Computed values

O incorporated on the As sublattice (O_As) in CdSiAsP (No. 9) (at the allowed chemical potentials that minimize its formation energy) was studied in r2SCAN with HSE06 band edges, where its defect formation energy with EF halfway between the VBM and CBM equals 2.35 eV.